DFT (r2SCAN) predicts that BaCeO3 in Imma has a rigidity modulus of 49 GPa and a Young's modulus of 129 GPa.
CHGNet 0.3.0 (machine-learned potential) predicts that B2 LuAu (+3% equibiaxial strain in (001)) has a lowest zone-centre optic mode frequency (negative when imaginary) of 47.06 1/cm.
spin-polarised G0W0 from HSE06 gives rock-salt MnO (start: HSE06) an E(lowest unoccupied d) − E_CBM (G₀W₀/HSE06) of 2.06 eV.
DFT (r2SCAN) predicts that TaNbIr2 in P4/mmm has a volume per atom of 15.8 A^3/atom.
DFT (PBEsol) gives rock-salt SrTe in Fm-3m (at 1 gigapascals) a volume per atom of 35.2 A^3/atom.
DFT (r2SCAN) predicts that HAsO₃ in Cm has a computed Eg of 3.42 eV.
DFT (r2SCAN) predicts that ErNi₂P₂ in I4/mmm has a volume per atom of 13.7 A^3/atom.
DFT (PBE) gives CeRhAs in Pnma an E_f of -1.13 eV/atom.
rev-vdW-DF2 gives a sheet of β-GaSe in P63/mmc (1 layer) a cleavage energy Ecl of 0.24 J/m2.
r2SCAN+rVV10 gives the (001) face of LaRhGe in P4/nmm a WF of 2.43 eV.
DFT (PBEsol) predicts that zinc-blende InP in F-43m has a νH of 0.291, an empirical Vickers hardness estimate of 4.889 GPa, a longitudinal sound velocity vl (polycrystalline) of 4.803 km/s, a polycrystalline transverse sound velocity of 2.606 km/s and a Debye temperature from elastic constants of 294.5 K. Experiment gives it a Poisson's ratio of 0.36, a microindentation hardness of 4.1 GPa, a longitudinal speed of sound of 5.13 km/s, a transverse speed of sound of 3.1 km/s (zincblende, 300 K) and a Debye temperature of 422 K (300 K, calorimetric).
DFT (r2SCAN) predicts that Lu₃Al in Pm-3m has a computed Eg of 0.00 eV.
GW (G0W0 from PBE) predicts that BeTe in F-43m (biaxially strained by +2.25% in the (001) plane, cell otherwise fixed) has a computed lowest direct bandgap of 4.567 eV. Measurements on unstrained BeTe (F-43m) find a smallest direct gap of 4.2 eV.
DFT (PBEsol) predicts that NaAgCl2 in P4/mmm (+2.4% biaxial strain in the (110) plane, other dimensions held) has a static dielectric constant of 13.2.
an optimally tuned hybrid (PBE-based, with a spin-orbit correction) gives Sr₃PbSe₄ in I4/mmm a computed smallest vertical gap minus fundamental gap at the optimally tuned hybrid level of 0.00 eV.
DFT (PBEsol) gives Sn₄SiGe₃O₁₆ in Immm an incompressibility of 218 GPa.
hybrid DFT (HSE06) gives Na₉W₂N₇ in R3 a computed Eg of 1.94 eV.
DFT (PBEsol) gives L1₁-ordered PtCu (at 10 gigapascals) a unit-cell parameter a of 2.672 Å, a cell length c of 12.51 Å, a crystallographic density Dx of 16.67 g/cc, a nearest-neighbor distance averaged over all atoms of 2.593 Å, a shortest Pt nearest-neighbour distance of 2.593 Å and a first-shell Pt bond distance (max.) of 2.672 Å. When PtCu (hongshiite, R-3m) at ambient pressure is measured, the density is 15.63 g/cm³. When PtCu (L1_1 (rhombohedral, ordered), R-3m) at ambient pressure is measured, a = 2.7, c = 12.9 Å.
r2SCAN+U predicts that K2CoI4 in P21 has a volume per atom of 42.0 A^3/atom.
DFT (r2SCAN) gives CdSbS₂Br in C2/m a crystallographic density Dx of 4.97 g/cc, a decomposition energy ΔEd (compound minus competing phases) of -8 meV atom⁻¹ and a cohesive energy per atom of 2.81 eV/atom.
DFT (r2SCAN) predicts that Li₃Ba in P-3m1 has a crystallographic density Dx of 1.94 g/cc, a decomposition energy ΔEd (compound minus competing phases) of 28 meV atom⁻¹, a cohesive energy per atom of 1.67 eV/atom and a total density of states (TDOS) at EF of 0.58 per eV per atom.
PBE0 gives rock-salt PbTe (+0.75% equibiaxial strain in (001)) a computed lowest direct bandgap of 1.625 eV. In experiments on unstrained PbTe (rocksalt, Fm-3m), the smallest direct gap is 0.32 eV (300 K, direct).
r2SCAN+rVV10 predicts that Pb₂IBr₂Cl in Pmc2₁ has a mh* along the heaviest direction of 10.3 m₀, a splitting between the top two valence bands at the VBM of 0.03 eV, a minimum energy separation to the next conduction band for states near the CBM of 0.04 eV, a smallest separation ΔE_min to the next band for near-edge hole states of 0.00 eV, an average effective mass of the heavier carrier of 1.38 m₀ and a mean effective mass ratio max(me*, mh*)/min(me*, mh*) of 2.27.
DFT (r2SCAN) predicts that SiGe in P-6m2 (-2.4% equibiaxial strain in (10-10)) has a volume per atom of 20.5 A^3/atom.
GLLB-SC gives BeSO₄ in I-4 (+1.2% equibiaxial strain in (001)) an effective mass of electrons of 0.68 m₀.
hybrid DFT (HSE06) gives Cs2AgP in Cmcm a magnetization M of 0.00 μ_B/atom.
PET-OMat-S (machine-learned potential) predicts that HfRuNiSi2 in I-4m2 has a GH of 81.24 GPa, a modulus of elasticity (Hill average) of 212.8 GPa, a second-order elastic constant C11 of 261.1 GPa, a second-order elastic constant C12 of 153.8 GPa, a second-order elastic constant C13 of 132.2 GPa and a second-order elastic constant C33 of 322.4 GPa.
DFT (r2SCAN) predicts that Y₄Ti₃WSi₄ in P-42m has an E_f of -0.70 eV/atom.
DFT (r2SCAN) gives chalcopyrite CuBSe₂ in I-42d a volume per atom of 16.9 A^3/atom.
MS2 gives the (10-10) face of MgTe in P6₄22 (thickness t = 10.3 Å) a surface electron affinity of 3.56 eV.
PBEsol+DMFT at 600 K with J = 1 eV, paramagnetic predicts that Cr2O3 in R-3c (j: 1.0, double counting: following, kelvin: 600) has an energy gap from paramagnetic DMFT of 2.5 eV, a largest long-time local moment (z component, paramagnetic DMFT) of 3.0 μB and a maximum root-mean-square z component of the instantaneous local moment in DMFT of 3.13 μB. Experiment gives Cr2O3 (eskolaite, R-3c) a band gap of 3.5 eV.
r2SCAN+D3(BJ) gives CsCl-type CsBr in Pm-3m a computed lowest direct bandgap of 5.284 eV. As measured, it has a band gap of 7.3 eV (CsCl type, mostly low-temperature values).